Formula & Symmetry & Case & Functional & Remark & Result \\
\hline
monoclinic RbGeVTe3 & P2_1/m & - & r2SCAN+SOC & - & V orbital moment for magnetization along the b axis -0.010 μ_B \\
trigonal SnGeSi & P3m1 & (0001) in-plane biaxial strain of -2% & HSE06 & - & calculated bandgap 0.3 eV \\
tetragonal MoRu3Al2 & P4/mmm & - & r2SCAN & metallic, and in good metals electrons carry most of the heat & K/μ 2.18; longitudinal wave velocity 6.53 km s⁻¹; transverse elastic wave velocity v_t 3.48 km s⁻¹; average sound velocity 3.89 km s⁻¹; T_D 483 K; minimal lattice thermal conductivity (k_min) 1.3 W/mK \\
orthorhombic Tl2VO3 & Pnma & - & HSE06 & without scattering by spins & BTE-calculated a-axis lattice thermal conductivity κ_L at T = 300 K at the HSE06 level 0.41 W/mK; bb component of the lattice thermal conductivity tensor at 300 K (BTE with HSE06 force constants) 1.11 W/mK; HSE06 lattice thermal conductivity κ_lat in the c direction at 300 K from the phonon Boltzmann equation 0.38 W/mK; orientation-averaged phonon thermal conductivity at 300 K excluding phonon-isotope scattering (BTE with the HSE06 hybrid functional) 0.63 W/mK; HSE06 BTE lattice thermal conductivity κ_L in the best-conducting direction at 300 K 1.11 W/mK \\
tetragonal Ag2ZnSiTe4 & I-42m & temperature: 300 & r2SCAN+rVV10 & - & maximum directional lattice thermal conductivity at 300 K from the Boltzmann transport equation with r2SCAN 1.39 W/mK; direction-averaged phonon thermal conductivity of the isotopically pure crystal at 300 K from the Boltzmann transport equation with r2SCAN 1.25 W/mK; four-phonon contribution to the total scattering rate of heat-carrying phonons at 300 K (BTE, r2SCAN) 22.2 %; r2SCAN BTE mean free path Λ_50 at 50% thermal conductivity accumulation at 300 K 14.6 nm; lattice thermal conductivity along the a axis at 300 K from the Boltzmann transport equation with r2SCAN 1.39 W/mK; κ_L along b at 300 K (r2SCAN, phonon BTE) 1.39 W/mK \\
rhombohedral Mg3Pd2 & R-3 & - & r2SCAN & - & PDOS(E_F) of palladium 4d orbitals per eV per atom of Pd 0.12 \\
hexagonal Y3FeGa3Sn2 & P-62m & - & r2SCAN & - & Ga 4p electron count per atom (filled states) 2.2; normalized first moment of the occupied Ga 4p projected density of states about E_F -3.20 eV; Sn 5s electron count per atom (filled states) 1.3; normalized first moment of the occupied Sn 5s projected density of states about E_F -7.75 eV; Sn 5p electron count per atom (filled states) 2.9; normalized first moment of the occupied Sn 5p projected density of states about E_F -2.51 eV \\
Fe4O3F5 & Cmcm & - & r2SCAN+U & without LO-TO splitting & top zone-centre optical mode 712 cm⁻¹ \\